Within r²SCAN, YV3Co3Sn6 in P6mm is found to have a unit-cell volume of 229.6 Å³ and a number of formula units Z of 1.
Within PBE+D3(BJ), ruthenium iridium bromide (RuIrBr<sub>6</sub>) in P-31m, No. 162 is found to have a volume of the unit cell of 212.5 Å³ and a number of atoms in the cell of 8.
Within TM, Hf<sub>3</sub>CN<sub>2</sub> in P-62m, No. 189 is found to have a volume of the conventional unit cell (Z = 1) of 72.71 Å³.
RbSe<sub>3</sub>Cl in R3m, No. 160 was studied in r²SCAN, where its cell volume (hexagonal axes) equals 509.4 Å³ and its number of formula units Z equals 3.
LuPO4 in I41/a was studied in r²SCAN, where its unit cell volume (Z = 4) equals 249.6 Å³.
Within MACE-MPA-0 (machine-learned potential), the W-Cu compound WCu in Pm-3m, No. 221 is found to have a cell volume V of 27.48 Å³ and a number of formula units Z of 1.
palladium platinum telluride (PdPtTe<sub>2</sub>) in C2/m, No. 12 was studied in PET-OMAD-S (machine-learned potential), where its conventional cell volume (16 atoms) equals 354.9 Å³.
the Ca-Mg-In compound CaMgIn<sub>6</sub> in P4/mmm, No. 123 was studied in r²SCAN, where its cell volume V equals 200.6 Å³ and its number of formula units Z equals 1.
the Sr-Y-Pt compound Sr<sub>4</sub>YPt<sub>4</sub> in C2/m, No. 12 was studied in PET-OMAD-S (machine-learned potential) (remark: doubtful: it relaxed to a cell whose proportions differ from the given one's by over 8%), where its cell volume V (18 atoms) equals 474.4 Å³.
Within PBEsol, Mg2CdZnO4 in P4mm is found to have a unit cell volume of 84.37 Å³, a number of atoms in the cell of 8 and a volume per atom of 10.55 Å³.
Within r²SCAN, Sr<sub>10</sub>O<sub>25</sub>P<sub>6</sub> in P3, No. 143 is found to have a volume of the unit cell of 597.4 Å³ and a number of formula units Z of 1.
HfTaRe2 in Fm-3m was studied in r²SCAN, where its cell volume (Z = 4) equals 267.4 Å³.
Within PBEsol, the Sc-Al-Ga compound ScAlGa in Imma, No. 74 is found to have a cell volume (12 atoms) of 206.6 Å³.
zirconium aluminum telluride (Zr<sub>3</sub>AlTe) in Cmcm, No. 63 was studied in HSEsol, where its unit cell volume equals 470.2 Å³ and its number of formula units Z equals 4.
Within PBE, indium gallium aluminum antimonide (InGa<sub>2</sub>Al<sub>3</sub>Sb<sub>6</sub>) in P31m, No. 157 is found to have a unit cell volume of 372.8 Å³ and a number of atoms in the cell of 12.
Within LDA, Sb2Te3 in R-3m is found to have a unit cell volume (hexagonal axes, Z = 3) of 470.2 Å³ and a volume per atom of 31.35 Å³.
Within r2SCAN+D3(BJ)-ATM, Sc2ZnIn in P4/mmm is found to have a unit-cell volume of 80.15 Å³ and a number of atoms in the cell of 4.
Ti3Co2Cu3 in P-62m was studied in EAM (force field), where its volume of the conventional unit cell (Z = 1) equals 115.5 Å³.
Sn<sub>2</sub>C<sub>3</sub>Si<sub>3</sub> in R3m, No. 160 was studied in PBEsol, where its volume of the conventional unit cell (hexagonal axes, 24 atoms) equals 398.2 Å³ and its volume per atom equals 16.59 Å³.
Within HSE06, InAgTe<sub>2</sub>O<sub>8</sub> in C2/m, No. 12 is found to have a unit-cell volume of 418.5 Å³ and a number of atoms in the cell of 24.
BiCu<sub>4</sub>As<sub>3</sub>S<sub>4</sub> in Pm, No. 6 was studied in PBEsol, where its conventional cell volume equals 240.0 Å³ and its number of atoms in the cell equals 12.
Within r2SCAN+rVV10, Au<sub>2</sub>BaSbSe<sub>4</sub> in I222, No. 23 is found to have a cell volume V of 464.8 Å³, a number of formula units Z of 2 and a volume per atom of 29.05 Å³.
Sr(OH)<sub>2</sub>·2H<sub>2</sub>O in Cm, No. 8 was studied in r2SCAN+rVV10, where its unit cell volume (Z = 2) equals 196.9 Å³.
Within r2SCANh, NaMg<sub>5</sub>Nb<sub>5</sub>O<sub>21</sub>S in P1, No. 1 is found to have a cell volume V of 422.4 Å³ and a number of formula units Z of 1.